Computed values

gamma-SnF2 (P4_12_12), free carriers (electrons) by HSE06+SOC -> maximum power factor divided by relaxation time at 300 K with a Seebeck coefficient magnitude of at least 100 μV/K 9.1 ×10¹⁰ W/(m K² s)
trigonal Ba3Mg2Cu2Sb4 (P-3m1), free carriers (electrons) by HSE06+SOC -> maximum S²σ/τ at 300 K 19 ×10¹⁰ W/(m K² s), maximum S²σ/τ at 600 K 48 ×10¹⁰ W/(m K² s), maximum S²σ/τ at 900 K 74 ×10¹⁰ W/(m K² s)
orthorhombic SiS2, p-type carriers by r2SCAN+SOC -> maximum S²σ/τ at 300 K 12 ×10¹⁰ W/(m K² s), maximum S²σ/τ at 600 K 24 ×10¹⁰ W/(m K² s), maximum S²σ/τ at 900 K 34 ×10¹⁰ W/(m K² s)
Sr6Y2Ga4O15 (C2), holes by HSE06+SOC (remark: The holes are so heavy that they may hop rather than move in bands, which the calculation assumes) -> maximum S²σ/τ at 300 K 5.6 ×10¹⁰ W/(m K² s)
rhombohedral BaTa2O3(PO4)2 (R-3m), p-type carriers by r2SCAN+SOC -> maximum S²σ/τ at 300 K 30 ×10¹⁰ W/(m K² s), maximum S²σ/τ at 600 K 38 ×10¹⁰ W/(m K² s), maximum S²σ/τ at 900 K 41 ×10¹⁰ W/(m K² s)
BaPb (Cmcm), electrons by HSE06+SOC -> maximum S²σ/τ at 300 K 0.57 ×10¹⁰ W/(m K² s), maximum S²σ/τ at 600 K 4.3 ×10¹⁰ W/(m K² s), maximum S²σ/τ at 900 K 9.5 ×10¹⁰ W/(m K² s)
TlMo3Te3 (P63/m), holes by r2SCAN+SOC (remark: The undoped crystal's own electrons and holes change the coefficient by 10 μV/K or more up to 10²⁰ per cm³ at 300 K, up to 10²⁰ at 600 K and up to 10²⁰ at 900 K, and the second set's often at heavier doping and lower temperature too. Those values, of which some even have their sign reversed, hang on the overlap, and on giving electrons and holes the same relaxation time. r2SCAN can close a real gap. HSE06 gives these bands no gap) -> maximum S²σ/τ at 300 K 3.4 ×10¹⁰ W/(m K² s), maximum S²σ/τ at 600 K 0.23 ×10¹⁰ W/(m K² s)
BaMgPF (P4/nmm), electrons by r2SCAN+SOC -> maximum power factor divided by relaxation time at 900 K with a Seebeck coefficient magnitude of at least 100 μV/K 16 ×10¹⁰ W/(m K² s)